First-principles data

According to rev-vdW-DF2, MoTe$_{2}$ (molybdenum(IV) telluride) (space group P$\bar{6}$m2, #187) has a unit cell volume (12 atoms) of 309.4 Å³. According to PBE, ordered In$_{0.6}$Ga$_{0.4}$As (space group Cm, #8) has a unit cell volume of 543.3 Å³, a number of atoms in the cell of 20 and a volume per atom of 27.16 Å³. At the PBE level, VPt$_{3}$BSi$_{3}$ (space group P6$_{3}$/m, #176) shows a unit cell volume (Z = 2) of 225.1 Å³. At the PET-MAD-S 1.6+D3(BJ) (machine-learned potential) level, Cd$_{5}$ZnSe$_{4}$Te$_{2}$ (space group Cm, #8) shows a cell volume V of 702.2 Å³ and a number of atoms in the cell of 24. According to PBE, KAg$_{4}$F$_{4}$ (space group Cmmm, #65) has a cell volume V (Z = 2) of 299.5 Å³ and a volume per atom of 16.64 Å³. At the SG4 level, Al$_{3}$B$_{3}$As$_{4}$Sb$_{2}$ (space group P3m1, #156) shows a unit-cell volume of 234.1 Å³, a number of atoms in the cell of 12 and a volume per atom of 19.51 Å³. According to r2SCAN, Ta$_{2}$Ni$_{3}$Rh$_{3}$ (space group Pmmm, #47) has a unit cell volume of 106.3 Å³, a number of formula units Z of 1 and a volume per atom of 13.29 Å³. At the r2SCAN level, Au2V3S6Te (space group P-62m) shows a cell volume V of 209.0 Å³, a number of atoms in the cell of 12 and a volume per atom of 17.42 Å³. At the r2SCAN level, CaY$_{2}$O$_{4}$ (space group Pnma, #62) shows a cell volume of 386.1 Å³ and a number of atoms in the cell of 28. At the PET-OMat-S (machine-learned potential) level, Ti4CN3 (space group I4/mmm) shows a volume of the conventional unit cell of 156.2 Å³ and a number of formula units Z of 2. According to SevenNet-l3i5 (machine-learned potential), MgZrRuZn (space group F-43m) has a volume of the conventional unit cell of 273.3 Å³ and a number of formula units Z of 4. At the PBEsol level, CoMnP (space group P$\bar{6}$2m, #189) shows a unit cell volume of 97.66 Å³ and a number of formula units Z of 3.